DFT results

SrSiVBiO<sub>8</sub> (space group P3)
functional: GAM
mean atomic volume: 14 Å³ per atom